Ti4AlAsN2 [P-6m2] / PET-MAD-S 1.6 (machine-learned potential) / unit cell volume (8 atoms): 104.4 Å³
WPt [Pmma] / optB88-vdW / volume of the conventional unit cell (Z = 2): 62.48 Å³
Cd2CrGe2 [Imm2] / PET-OMat-S (machine-learned potential) / unit cell volume (Z = 2): 223.1 Å³ / volume per atom: 22.31 Å³
Sc3AlInN5 [Imm2] / PET-OMat-S (machine-learned potential) / unit cell volume: 225.3 Å³ / number of atoms in the cell: 20
Ga5InP4As2 [Cm] / DFT-PBEsol / conventional cell volume: 521.4 Å³ / number of formula units Z: 2
CoSi (cobalt monosilicide) [Pnma] / HISS / unit cell volume (8 atoms): 87.23 Å³
Ni5Li4Ga [P4/m] / DFT-PBE / unit cell volume (Z = 1): 113.7 Å³
Ru3CoCu6Al2 [Cm] / SevenNet-0 (machine-learned potential) (remark: doubtful: it relaxed to a cell whose proportions differ from the given one's by over 8%) / cell volume V (Z = 2): 304.1 Å³
RhRu2Al3 [P4/mmm] / DFT (LDA) / unit cell volume (Z = 1): 77.66 Å³
LaW2SbO9 [C2/c] / DFT (r2SCAN) / cell volume V (104 atoms): 1783 Å³
Ag5Ge2 [R-3m] / DFT-PBEsol / cell volume V (hexagonal axes, 21 atoms): 374.1 Å³ / volume per atom: 17.82 Å³
Y2Sc2GaN5 [C2/m] / PET-OMAD-S (machine-learned potential) / unit cell volume: 243.6 Å³ / number of atoms in the cell: 20
KSmAu4 [F-43m] / DFT (r2SCAN) / unit cell volume: 522.7 Å³ / number of formula units Z: 4 / volume per atom: 21.78 Å³
SrAuLiSi2 [I-4m2] / HSE12s+SOC / unit cell volume (10 atoms): 193.1 Å³
Ba4Na4SeS3F4 [I4mm] / DFT-PBEsol / cell volume V: 714.6 Å³ / number of formula units Z: 2 / volume per atom: 22.33 Å³
Li4OsO6 [C2/m] / DFT-PBE / cell volume V: 215.8 Å³ / number of atoms in the cell: 22